DFT results

* Ta4GaC2S (space group P-6m2): DFT-r2SCAN E_hull 77 meV atom⁻¹, atomization energy per atom 7.29 eV/atom, DOS at E_F 0.30 per eV per atom, band value of the electronic specific heat coefficient 5.60 mJ/(mol K²), volumetric mass density 12.7 g/cm^3, SOC-corrected formation energy -0.678 eV/atom
* GaZn2NiLa (space group P4/mmm): DFT-r2SCAN E_hull 91 meV atom⁻¹, atomization energy per atom 3.27 eV/atom, DOS at E_F 0.25 per eV per atom, band value of the electronic specific heat coefficient 3.00 mJ/(mol K²), volumetric mass density 6.90 g/cm^3